DFT results

## Er₃TlS (Pnma, #62)
r2SCAN, with independent particles results
film extinction coefficient at 365 nm: 1.61
thin-film refractive index (n) at λ = 365 nm: 2.17

## La₃FeO₆ (Cmc2₁, #36)
r2SCAN+U with the gap of HSE06, with independent particles results
film extinction coefficient at 365 nm: 0.00
thin-film refractive index (n) at λ = 365 nm: 2.13

## GaTa₄Te₆Se₂ (Imm2, #44)
r2SCAN+rVV10 with the gap of HSE06, with independent particles results
film extinction coefficient at 365 nm: 1.27
thin-film refractive index (n) at λ = 365 nm: 3.62

## alpha-samarium
r2SCAN, with independent particles results
film extinction coefficient at 365 nm: 3.06
thin-film refractive index (n) at λ = 365 nm: 1.64

## ZnGaAsS (R3m, #160)
r2SCAN with the gap of HSE06, with independent particles results
film extinction coefficient at 365 nm: 0.44
thin-film refractive index (n) at λ = 365 nm: 3.56

## LaInSn₃Se₅ (R3m, #160)
r2SCAN with the gap of HSE06, with independent particles results
film extinction coefficient at 365 nm: 2.97
thin-film refractive index (n) at λ = 365 nm: 3.19